Simulation summary

CHGNet 0.3.0 (machine-learned potential) predicts that rutile SnO2 (P42/mnm) has a unit cell volume of 75.56 Å³, a number of formula units Z of 2 and a volume per atom of 12.59 Å³.